DFT results

r²SCAN gives N in place of Si at the interface of CoSi2(001) on Si(001), with half a plane of Co (0.84×10¹⁴ per cm²) (remark: another sort of site lies lower; an idealized interface; this method failed its lab check) a ΔΦ_Bn (doped − undoped) of -0.09 eV.